Calculated properties

With vdW-DF3-opt2, we obtain for KTa<sub>2</sub>RuTe<sub>3</sub> (P2<sub>1</sub>/m, No. 11) a density of 7.96 g/cm³, an energy above competing phases of 4 meV/atom and a states at Fermi level of 0.33 per eV per atom. Calculations on Ba2Au4In3Ge (P-4m2) with DFT (r2SCAN) yield a quadrupole coupling size (Ge) of 30.0 MHz and a highest NQR line (Ge) of 5.00 MHz. With DFT (r2SCAN), we obtain for Cr<sub>4</sub>InGaN<sub>2</sub> (P-6m2, No. 187) an elastic constant (C11) of 259 GPa, an elastic constant (C12) of 74.9 GPa, an elastic constant (C13) of 73.7 GPa, an elastic constant (C33) of 276 GPa and an elastic constant (C44) of 105 GPa. With DFT (r2SCAN), we obtain for Zr<sub>6</sub>ZnN (P-1, No. 2) an interband ε2 (0.5 eV) of 61, an interband ε2 (0.75 eV) of 52, an interband ε2 (1 eV) of 38, an interband ε2 (1.25 eV) of 32, an interband ε2 (1.5 eV) of 27 and an interband ε2 (2 eV) of 23. Calculations on KPu<sub>2</sub>F<sub>6</sub> (I4/mmm, No. 139) with DFT (r2SCAN) yield a volume of 17 Å³ per atom. Calculations on Te on Se's site in Zn2TeSe (R3m) (in the growth that favours it most) with r²SCAN+rVV10 with HSE06 band edges (remark: Its formation energy is below zero at every Fermi level, so either the crystal takes up this defect in bulk, or a competing phase that would limit it isn't listed) yield a formation energy with Fermi level in mid gap of -0.18 eV. With DFT (r2SCAN), we obtain for CrPdPt4 (Pmmm) a net moment of 0.0 μB per atom. With DFT-PBEsol, we obtain for CsOsBr<sub>6</sub> (R-3m, No. 166) a volume of 35 Å³ per atom.